DFT results

tellurobismuthite (Bi2Te3)
functional: r2SCAN+D4
unit cell volume (hexagonal axes, Z = 3): 531.3 Å³